Within DFT (r2SCAN), Zr2Fe3Co in R-3m is found to have a distance to the convex hull of 24 meV per atom, an E_coh of 5.22 eV atom⁻¹, a D(EF) of 0.70 per eV per atom, a Sommerfeld parameter γ from the bare DOS at EF of 9.84 mJ/(mol K²) and a mass density of 7.66 g/cm^3.

CNTi6Zn2 in Fm-3m was studied in DFT (r2SCAN), where its distance to the convex hull equals 11 meV per atom, its E_coh equals 5.12 eV atom⁻¹, its D(EF) equals 0.64 per eV per atom, its Sommerfeld parameter γ from the bare DOS at EF equals 15.2 mJ/(mol K²) and its mass density equals 5.28 g/cm^3.

Within DFT (r2SCAN), CrRu3 in Pmm2 is found to have a distance to the convex hull of 47 meV per atom, an E_coh of 5.55 eV atom⁻¹, a D(EF) of 0.89 per eV per atom, a Sommerfeld parameter γ from the bare DOS at EF of 8.40 mJ/(mol K²) and a mass density of 11.05 g/cm^3.

Within DFT (r2SCAN), AuCa2CoN in P4/mmm is found to have a distance to the convex hull of 28 meV per atom, an E_coh of 4.16 eV atom⁻¹, a D(EF) of 0.39 per eV per atom, a Sommerfeld parameter γ from the bare DOS at EF of 4.60 mJ/(mol K²), a mass density of 6.48 g/cm^3 and an E_form (SOC) of -0.740 eV atom⁻¹.

Li7Yb2CuN4 in Imm2 was studied in DFT (r2SCAN), where its distance to the convex hull equals 83 meV per atom, its E_coh equals 3.35 eV atom⁻¹, its D(EF) equals 0.29 per eV per atom, its Sommerfeld parameter γ from the bare DOS at EF equals 9.5 mJ/(mol K²), its mass density equals 4.97 g/cm^3 and its E_form (SOC) equals -0.632 eV atom⁻¹.

La2Ir2Zn in Immm was studied in DFT (r2SCAN), where its distance to the convex hull equals 11 meV per atom, its E_coh equals 5.44 eV atom⁻¹, its D(EF) equals 0.65 per eV per atom, its Sommerfeld parameter γ from the bare DOS at EF equals 7.65 mJ/(mol K²), its mass density equals 10.97 g/cm^3 and its E_form (SOC) equals -0.705 eV atom⁻¹.

Within DFT (r2SCAN), Cu2PtIn in P4/mmm is found to have a distance to the convex hull of 75 meV per atom, an E_coh of 4.21 eV atom⁻¹, a D(EF) of 0.36 per eV per atom, a Sommerfeld parameter γ from the bare DOS at EF of 3.40 mJ/(mol K²), a mass density of 12.4 g/cm^3 and an E_form (SOC) of -0.224 eV atom⁻¹.

Within DFT (r2SCAN), Sc2IrCu in P4/mmm is found to have a distance to the convex hull of 22 meV per atom, an E_coh of 5.49 eV atom⁻¹, a D(EF) of 0.54 per eV per atom, a Sommerfeld parameter γ from the bare DOS at EF of 5.12 mJ/(mol K²), a mass density of 8.58 g/cm^3 and an E_form (SOC) of -0.710 eV atom⁻¹.

Within DFT (r2SCAN), GeNiZr in P21/m is found to have a distance to the convex hull of 42 meV per atom, an E_coh of 5.55 eV atom⁻¹, a D(EF) of 0.29 per eV per atom, a Sommerfeld parameter γ from the bare DOS at EF of 2.04 mJ/(mol K²) and a mass density of 7.94 g/cm^3.

Within DFT (r2SCAN), AgSe8V4 in F-43m is found to have a distance to the convex hull of 19 meV per atom, an E_coh of 4.00 eV atom⁻¹, a D(EF) of 0.55 per eV per atom, a Sommerfeld parameter γ from the bare DOS at EF of 17.0 mJ/(mol K²) and a mass density of 5.65 g/cm^3.

Ag2Au2Sr7 in Imm2 was studied in DFT (r2SCAN), where its distance to the convex hull equals 34 meV per atom, its E_coh equals 2.68 eV atom⁻¹, its D(EF) equals 0.63 per eV per atom, its Sommerfeld parameter γ from the bare DOS at EF equals 16.2 mJ/(mol K²), its mass density equals 5.10 g/cm^3 and its E_form (SOC) equals -0.401 eV atom⁻¹.

Ir8Pd in I4/mmm was studied in DFT (r2SCAN), where its distance to the convex hull equals 51 meV per atom, its E_coh equals 6.74 eV atom⁻¹, its D(EF) equals 1.03 per eV per atom, its Sommerfeld parameter γ from the bare DOS at EF equals 21.78 mJ/(mol K²), its mass density equals 21.26 g/cm^3 and its E_form (SOC) equals 0.045 eV atom⁻¹.

AsNi8 in I4/mmm was studied in DFT (r2SCAN), where its distance to the convex hull equals 46 meV per atom, its E_coh equals 4.49 eV atom⁻¹, its D(EF) equals 0.89 per eV per atom, its Sommerfeld parameter γ from the bare DOS at EF equals 18.81 mJ/(mol K²) and its mass density equals 9.29 g/cm^3.

Within DFT (r2SCAN), TiTaPt2 in P4/mmm is found to have a distance to the convex hull of 48 meV per atom, an E_coh of 6.80 eV atom⁻¹, a D(EF) of 0.69 per eV per atom, a Sommerfeld parameter γ from the bare DOS at EF of 6.52 mJ/(mol K²), a mass density of 16.4 g/cm^3 and an E_form (SOC) of -0.799 eV atom⁻¹.

Within DFT (r2SCAN), B2O6ScSr in R-3 is found to have a distance to the convex hull of 101 meV per atom, an E_coh of 6.44 eV atom⁻¹, a D(EF) of 0.57 per eV per atom, a Sommerfeld parameter γ from the bare DOS at EF of 13.5 mJ/(mol K²) and a mass density of 3.40 g/cm^3.

Within DFT (r2SCAN), BiO6PdPt in P-31c is found to have a distance to the convex hull of 39 meV per atom, an E_coh of 3.97 eV atom⁻¹, a D(EF) of 0.23 per eV per atom, a Sommerfeld parameter γ from the bare DOS at EF of 4.86 mJ/(mol K²), a mass density of 9.00 g/cm^3 and an E_form (SOC) of -0.694 eV atom⁻¹.